We ran r2SCAN+U shifted to the HSE06 gap on NaCo₂AlF₈ [P2/m, #10] and found that its long-wavelength refractive index is 1.45, its clamped-ion dielectric permittivity ε(∞) is 2.10, its index of refraction n for 589 nm light is 1.46, its zero-frequency electronic birefringence Δn(0) is 0.032, its birefringence at a wavelength of 589 nm is 0.033 and its Abbe's number is 87.